Simulation summary

| formula | symmetry | system | theory | surface energy [J/m²] |
|---|---|---|---|---|
| TiPd5Cu2 | I4/mmm | (100) surface, 9.8 Å film | PET-MAD-S 1.6 (machine-learned potential) | 1.89 |
| InRu₂O₆ | P3̄m1 | (202̄1) surface, 4 O termination above Ru₂O₂ | DFT (r2SCAN) | 1.08 |